DFT results

cubic CsCaBr3 by r²SCAN+D3 → ρ 3.76 g cm⁻³, energy above the convex hull of competing phases -13 meV/atom; vs experimental value: CsCaBr3 (Pm-3m): density = 3.72 g/cm³ (Eu2+-doped)